Simulation summary

| compound | space group | case | theory | remark | result |
|---|---|---|---|---|---|
| Ca3SnH2 | Cmcm | electrons | HSE06+SOC | - | thermoelectric power (TEP) at 900 K with doping of 1e+18 per cubic centimetre -237 uV/K; thermoelectric power (TEP) at 900 K with doping of 1e+19 per cubic centimetre -287 uV/K; thermoelectric power (TEP) at 900 K with doping of 1e+20 per cubic centimetre -136 uV/K |
| BaCuScSe3 | Cmcm | CB electrons | HSE06+SOC | - | thermoelectric power (TEP) at 900 K with doping of 1e+18 per cubic centimetre -584 uV/K; thermoelectric power (TEP) at 900 K with doping of 1e+19 per cubic centimetre -387 uV/K; thermoelectric power (TEP) at 900 K with doping of 1e+20 per cubic centimetre -199 uV/K; thermoelectric power (TEP) at 900 K with doping of 1e+21 per cubic centimetre -68 uV/K |
| AgHfF5 | Immm | positive charge carriers (holes) | HSE06+SOC | - | thermoelectric power (TEP) at 900 K with doping of 1e+18 per cubic centimetre 824 uV/K; thermoelectric power (TEP) at 900 K with doping of 1e+19 per cubic centimetre 626 uV/K; thermoelectric power (TEP) at 900 K with doping of 1e+20 per cubic centimetre 427 uV/K; thermoelectric power (TEP) at 900 K with doping of 1e+21 per cubic centimetre 226 uV/K |
| α-zinc orthosilicate | - | positive charge carriers (holes) | r²SCAN+SOC | The holes are so heavy that they may hop rather than move in bands, which the calculation assumes | thermoelectric power (TEP) at 900 K with doping of 1e+18 per cubic centimetre 829 uV/K; thermoelectric power (TEP) at 900 K with doping of 1e+19 per cubic centimetre 631 uV/K; thermoelectric power (TEP) at 900 K with doping of 1e+20 per cubic centimetre 433 uV/K; thermoelectric power (TEP) at 900 K with doping of 1e+21 per cubic centimetre 238 uV/K |
| Y2RhSbO7 | Imma | CB electrons | HSE06+SOC | - | thermoelectric power (TEP) at 900 K with doping of 1e+18 per cubic centimetre -620 uV/K; thermoelectric power (TEP) at 900 K with doping of 1e+19 per cubic centimetre -422 uV/K; thermoelectric power (TEP) at 900 K with doping of 1e+20 per cubic centimetre -236 uV/K; thermoelectric power (TEP) at 900 K with doping of 1e+21 per cubic centimetre -104 uV/K |
| ZnC4N6 | Pnma | holes | HSE06+SOC | The holes are so heavy that they may hop rather than move in bands, which the calculation assumes | thermoelectric power (TEP) at 900 K with doping of 1e+18 per cubic centimetre 859 uV/K; thermoelectric power (TEP) at 900 K with doping of 1e+19 per cubic centimetre 661 uV/K; thermoelectric power (TEP) at 900 K with doping of 1e+20 per cubic centimetre 462 uV/K; thermoelectric power (TEP) at 900 K with doping of 1e+21 per cubic centimetre 262 uV/K |
| K4BeAs2 | R-3m | holes | r²SCAN+SOC | The undoped crystal's own electrons and holes change the coefficient by 10 μV/K or more up to 10¹⁸ per cm³ at 900 K, and the second set's often at heavier doping and lower temperature too. Those values hang on the gap, and on giving electrons and holes the same relaxation time. r2SCAN usually makes a gap too narrow. HSE06 gives these bands a gap of 1.55 eV; The holes are so heavy that they may hop rather than move in bands, which the calculation assumes | thermoelectric power (TEP) at 900 K with doping of 1e+18 per cubic centimetre 733 uV/K; thermoelectric power (TEP) at 900 K with doping of 1e+19 per cubic centimetre 624 uV/K; thermoelectric power (TEP) at 900 K with doping of 1e+20 per cubic centimetre 426 uV/K; thermoelectric power (TEP) at 900 K with doping of 1e+21 per cubic centimetre 224 uV/K |
| LaScS3 | Pnma | electrons | r²SCAN+SOC | - | thermoelectric power (TEP) at 900 K with doping of 1e+18 per cubic centimetre -763 uV/K; thermoelectric power (TEP) at 900 K with doping of 1e+19 per cubic centimetre -565 uV/K; thermoelectric power (TEP) at 900 K with doping of 1e+20 per cubic centimetre -368 uV/K; thermoelectric power (TEP) at 900 K with doping of 1e+21 per cubic centimetre -178 uV/K |
| 15R-SiC | R3m | holes | r²SCAN+SOC | - | thermoelectric power (TEP) at 900 K with doping of 1e+18 per cubic centimetre 738 uV/K; thermoelectric power (TEP) at 900 K with doping of 1e+19 per cubic centimetre 540 uV/K; thermoelectric power (TEP) at 900 K with doping of 1e+20 per cubic centimetre 343 uV/K; thermoelectric power (TEP) at 900 K with doping of 1e+21 per cubic centimetre 156 uV/K |
| Pb9TiO11 | P4 | positive charge carriers (holes) | r²SCAN+SOC | - | thermoelectric power (TEP) at 900 K with doping of 1e+18 per cubic centimetre 731 uV/K; thermoelectric power (TEP) at 900 K with doping of 1e+19 per cubic centimetre 532 uV/K; thermoelectric power (TEP) at 900 K with doping of 1e+20 per cubic centimetre 334 uV/K; thermoelectric power (TEP) at 900 K with doping of 1e+21 per cubic centimetre 141 uV/K |
| Sr2Sn3O8 | C2/m | CB electrons | r²SCAN+SOC | - | thermoelectric power (TEP) at 900 K with doping of 1e+18 per cubic centimetre -510 uV/K; thermoelectric power (TEP) at 900 K with doping of 1e+19 per cubic centimetre -314 uV/K; thermoelectric power (TEP) at 900 K with doping of 1e+20 per cubic centimetre -137 uV/K |
| SrAs | P-62m | positive charge carriers (holes) | HSE06+SOC | - | thermoelectric power (TEP) at 900 K with doping of 1e+18 per cubic centimetre -128 uV/K; thermoelectric power (TEP) at 900 K with doping of 1e+19 per cubic centimetre 323 uV/K; thermoelectric power (TEP) at 900 K with doping of 1e+20 per cubic centimetre 214 uV/K; thermoelectric power (TEP) at 900 K with doping of 1e+21 per cubic centimetre 80 uV/K |
| CuP2 (copper diphosphide) | P21/c | CB electrons | r²SCAN+SOC | The undoped crystal's own electrons and holes change the coefficient by 10 μV/K or more up to 10¹⁸ per cm³ at 900 K, and the second set's often at heavier doping and lower temperature too. Those values hang on the gap, and on giving electrons and holes the same relaxation time. r2SCAN usually makes a gap too narrow. HSE06 gives these bands a gap of 1.52 eV | thermoelectric power (TEP) at 900 K with doping of 1e+18 per cubic centimetre -363 uV/K; thermoelectric power (TEP) at 900 K with doping of 1e+19 per cubic centimetre -497 uV/K; thermoelectric power (TEP) at 900 K with doping of 1e+20 per cubic centimetre -310 uV/K; thermoelectric power (TEP) at 900 K with doping of 1e+21 per cubic centimetre -157 uV/K |
| TlMo3Te3 | P63/m | positive charge carriers (holes) | HSE06+SOC | - | thermoelectric power (TEP) at 900 K with doping of 1e+18 per cubic centimetre 1 uV/K; thermoelectric power (TEP) at 900 K with doping of 1e+19 per cubic centimetre 1 uV/K; thermoelectric power (TEP) at 900 K with doping of 1e+20 per cubic centimetre 0 uV/K; thermoelectric power (TEP) at 900 K with doping of 1e+21 per cubic centimetre -25 uV/K |
| La2ReO5 | I4/m | CB electrons | HSE06+SOC | - | thermoelectric power (TEP) at 900 K with doping of 1e+18 per cubic centimetre -795 uV/K; thermoelectric power (TEP) at 900 K with doping of 1e+19 per cubic centimetre -597 uV/K; thermoelectric power (TEP) at 900 K with doping of 1e+20 per cubic centimetre -400 uV/K; thermoelectric power (TEP) at 900 K with doping of 1e+21 per cubic centimetre -216 uV/K |
| CaAl2SiO6 | Cc | positive charge carriers (holes) | HSE06+SOC | The holes are so heavy that they may hop rather than move in bands, which the calculation assumes | thermoelectric power (TEP) at 900 K with doping of 1e+18 per cubic centimetre 874 uV/K; thermoelectric power (TEP) at 900 K with doping of 1e+19 per cubic centimetre 676 uV/K; thermoelectric power (TEP) at 900 K with doping of 1e+20 per cubic centimetre 477 uV/K; thermoelectric power (TEP) at 900 K with doping of 1e+21 per cubic centimetre 278 uV/K |
| PtS2 (platinum disulphide) | R-3m | CB electrons | r²SCAN+SOC | The undoped crystal's own electrons and holes change the coefficient by 10 μV/K or more up to 10¹⁸ per cm³ at 900 K, and the second set's often at heavier doping and lower temperature too. Those values hang on the gap, and on giving electrons and holes the same relaxation time. r2SCAN usually makes a gap too narrow. HSE06 gives these bands a gap of 1.55 eV | thermoelectric power (TEP) at 900 K with doping of 1e+18 per cubic centimetre -498 uV/K; thermoelectric power (TEP) at 900 K with doping of 1e+19 per cubic centimetre -561 uV/K; thermoelectric power (TEP) at 900 K with doping of 1e+20 per cubic centimetre -373 uV/K; thermoelectric power (TEP) at 900 K with doping of 1e+21 per cubic centimetre -183 uV/K |
| α-plumbous oxide | P4/nmm | positive charge carriers (holes) | r²SCAN+SOC | - | thermoelectric power (TEP) at 900 K with doping of 1e+18 per cubic centimetre 728 uV/K; thermoelectric power (TEP) at 900 K with doping of 1e+19 per cubic centimetre 531 uV/K; thermoelectric power (TEP) at 900 K with doping of 1e+20 per cubic centimetre 332 uV/K; thermoelectric power (TEP) at 900 K with doping of 1e+21 per cubic centimetre 136 uV/K |
| Cd2ZnTe3 | Cc | positive charge carriers (holes) | HSE06+SOC | - | thermoelectric power (TEP) at 900 K with doping of 1e+18 per cubic centimetre 614 uV/K; thermoelectric power (TEP) at 900 K with doping of 1e+19 per cubic centimetre 416 uV/K; thermoelectric power (TEP) at 900 K with doping of 1e+20 per cubic centimetre 227 uV/K; thermoelectric power (TEP) at 900 K with doping of 1e+21 per cubic centimetre 80 uV/K |
| LiTlHPO3 | C2 | positive charge carriers (holes) | r²SCAN+SOC | - | thermoelectric power (TEP) at 900 K with doping of 1e+18 per cubic centimetre 823 uV/K; thermoelectric power (TEP) at 900 K with doping of 1e+19 per cubic centimetre 624 uV/K; thermoelectric power (TEP) at 900 K with doping of 1e+20 per cubic centimetre 426 uV/K; thermoelectric power (TEP) at 900 K with doping of 1e+21 per cubic centimetre 226 uV/K |
| AgCuAl2Te4 | I-4 | CB electrons | HSE06+SOC | - | thermoelectric power (TEP) at 900 K with doping of 1e+18 per cubic centimetre -522 uV/K; thermoelectric power (TEP) at 900 K with doping of 1e+19 per cubic centimetre -338 uV/K; thermoelectric power (TEP) at 900 K with doping of 1e+20 per cubic centimetre -212 uV/K; thermoelectric power (TEP) at 900 K with doping of 1e+21 per cubic centimetre -125 uV/K |
| TmCuGe | P63/mmc | CB electrons | HSE06 | - | thermoelectric power (TEP) at 900 K with doping of 1e+18 per cubic centimetre -28 uV/K; thermoelectric power (TEP) at 900 K with doping of 1e+19 per cubic centimetre -28 uV/K; thermoelectric power (TEP) at 900 K with doping of 1e+20 per cubic centimetre -29 uV/K; thermoelectric power (TEP) at 900 K with doping of 1e+21 per cubic centimetre -32 uV/K |
| InS (indium(II) sulfide) | P-6m2 | positive charge carriers (holes) | r²SCAN+SOC | - | thermoelectric power (TEP) at 900 K with doping of 1e+18 per cubic centimetre 603 uV/K; thermoelectric power (TEP) at 900 K with doping of 1e+19 per cubic centimetre 406 uV/K; thermoelectric power (TEP) at 900 K with doping of 1e+20 per cubic centimetre 214 uV/K |
| BaGa2Te4 | Cccm | positive charge carriers (holes) | HSE06+SOC | - | thermoelectric power (TEP) at 900 K with doping of 1e+18 per cubic centimetre 602 uV/K; thermoelectric power (TEP) at 900 K with doping of 1e+19 per cubic centimetre 460 uV/K; thermoelectric power (TEP) at 900 K with doping of 1e+20 per cubic centimetre 269 uV/K; thermoelectric power (TEP) at 900 K with doping of 1e+21 per cubic centimetre 103 uV/K |